DFT results

| Crystal | Symmetry | Case | Theory | Remark | Result |
|---|---|---|---|---|---|
| LaPt | Pnma | - | DFT-r2SCAN | - | elastic constant (C11) 112 GPa; elastic constant (C12) 79.4 GPa; elastic constant (C13) 66.3 GPa; elastic constant (C22) 117 GPa; elastic constant (C23) 85.3 GPa; elastic constant (C33) 124 GPa |
| AlGaN$_{2}$(100) [wurtzite (11-20)]/ZnSe(110) heterointerface | - | - | r²SCAN+rVV10 with HSE06 band edges | - | valence offset (film less substrate) -0.85 eV; conduction offset (film less substrate) 1.20 eV |
| DyAg2In | Fm-3m | - | DFT-r2SCAN | - | shear modulus 28.1 GPa; Young's modulus 76.1 GPa; Poisson ratio 0.36; density 9.84 g/cm³; hydrostatic bulk modulus 87.8 GPa; universal anisotropy index 2.4 |
| B$_{2}$CS | I$\bar{4}$2d | - | r²SCAN+SOC | - | undoped Seebeck coefficient (a, 900 K) -227 μV/K; undoped Seebeck coefficient (c, 900 K) 929 μV/K |
| La$_{2}$Fe$_{2}$AlSiC | Cm | - | DFT-PBEsol | - | volume 17.5 Å³ per atom |
| BaSc$_{2}$(SeO$_{3}$)$_{4}$ | P$\bar{1}$ | holes | r²SCAN+SOC | - | Seebeck coefficient at 900 K (doping 1e+18 per cm³) 754 μV/K; Seebeck coefficient at 900 K (doping 1e+19 per cm³) 556 μV/K; Seebeck coefficient at 900 K (doping 1e+20 per cm³) 358 μV/K; Seebeck coefficient at 900 K (doping 1e+21 per cm³) 161 μV/K |
| GaSb(100)/ZnSnAs$_{2}$(100) heterointerface, lattice match 3 | - | - | DFT-HSE06 | not checked against measurements | valence offset (film less substrate) 0.36 eV; conduction offset (film less substrate) 0.35 eV |
| CrAu$_{3}$ | Pm$\bar{3}$m | - | WC | - | density of states within about 0.4 eV of the Fermi level 0.504 states/eV per atom; spin polarisation near the Fermi level 19.85 %; largest spin moment on one atom 3.704 μB |
| In$_{5}$AlP$_{2}$As$_{4}$ | P4mm | -2% uniaxial strain along [110] | PET-OMat-S (machine-learned potential) | - | volume 22.6 Å³ per atom |
| Y$_{10}$Ge$_{3}$Sb$_{3}$(0001) surface | P$\bar{6}$2m | outermost layer Y$_{3}$Sb$_{3}$, subsurface 2 Y | DFT-r2SCAN | - | work function 3.49 eV |
| Rb$_{2}$RhO$_{4}$ | C2/m | - | DFT-r2SCAN | - | field gradient Vzz (Rh) -12.7 ×10²¹ V/m²; field gradient's asymmetry (Rh) 0.31 |
| In$_{2}$AlSb$_{3}$ | I$\bar{4}$m2 | n-type carriers | r²SCAN+SOC | The undoped crystal's own electrons and holes change the coefficient by 10 μV/K or more up to 10¹⁸ per cm³ at 900 K, and the second set's often at heavier doping and lower temperature too. Those values hang on the gap, and on giving electrons and holes the same relaxation time. r2SCAN usually makes a gap too narrow. HSE06 gives these bands a gap of 0.70 eV | highest power factor over relaxation time (300 K) 13 ×10¹⁰ W/(m K² s); highest power factor over relaxation time (600 K) 33 ×10¹⁰ W/(m K² s); highest power factor over relaxation time (900 K) 62 ×10¹⁰ W/(m K² s) |
| BeWO4 | Pm-3n | - | DFT-r2SCAN | - | hole self-trapping energy 0.52 eV; depth of the self-trapped hole's level 1.31 eV |
| BaCa(O2)2 | P-1 | (001) surface, ending in half a plane of O over Ba, from the bulk band edges | DFT-HSE06 | - | surface ionization energy 4.21 eV |
| orthorhombic red lead | Pbam | - | DFT-r2SCAN | - | electronic permittivity by r2SCAN 5.40 |
| Au$_{4}$AgCuAl$_{2}$ | R$\bar{3}$m | - | vdW-DF3-opt1 | - | computed band gap 0.00 eV |
| ZrIn$_{2}$Si | I4/mmm | - | DFT-PBEsol | without LO-TO splitting | highest zone-center phonon frequency 240 cm⁻¹ |
| PZT 50/50 | P4mm | F replacing O, site 1b at 0.5 0.5 0.85, in the growth that favours it most | r²SCAN with HSE06 band edges | further charges may be stable | formation energy with Fermi level at valence band top (charge +1) -1.95 eV; formation energy with Fermi level at valence band top (charge 0) 0.82 eV |
| C16H22Cl6F2N2Sn | P-1 | - | r²SCAN+rVV10 | - | formation energy -0.39 eV per atom |
| Cs$_{2}$KFeOF$_{5}$ | I4mm | - | r²SCAN+U | - | electron density of states mass 4.7 m_e; effective density of conduction states at 300 K 2.6e+20 per cm³; distance to the next conduction band of its spin 1.29 eV; hole mass 46 m_e; hole density of states mass 31 m_e; effective density of valence states at 300 K 4.4e+21 per cm³ |
| CrCo7 | P4/mmm | +3% biaxial strain in the (001) plane | TASK | - | density of states within about 0.2 eV of the Fermi level 1.035 states/eV per atom; spin polarisation near the Fermi level -35.92 %; largest spin moment on one atom 2.798 μB |
| Zr$_{2}$AlSi$_{2}$ | Immm | - | DFT-r2SCAN | - | absorption of a small sphere in water (400 to 700 nm) 12 μm²/μm³; absorption of a small sphere in water (700 to 1350 nm) 5.4 μm²/μm³ |
| MgZn4Te5 | P3m1 | - | Boltzmann equation in r²SCAN+rVV10 | - | ratio of the best direction's lattice thermal conductivity to the worst's at 300 K by the Boltzmann equation in r2SCAN 1.65; lattice thermal conductivity in its worst direction at 300 K by the Boltzmann equation in r2SCAN 7.53 W/(m K); mean width of the phonons, as a share of their frequency, in r2SCAN with dispersion forces at 300 K 1.0 %; mean lattice thermal conductivity at 300 K by the Boltzmann equation in r2SCAN 10.79 W/(m K) |
| Ra$_{3}$Y$_{2}$Cu$_{2}$PtO$_{10}$ | C2/m | - | DFT-r2SCAN | - | computed band gap 1.43 eV |